First-principles data

1. B6C (space group R-3m): DFT (r2SCAN) C11 588 GPa, C12 115 GPa, C13 50.1 GPa, C33 424 GPa, C44 108 GPa, C14 1.8 GPa
2. La2Zn3 (space group P-3m1), at the lattice parameters of Sr2Zn3: DFT (r2SCAN) bulk resistivity at room temperature 76.3 micro-ohm cm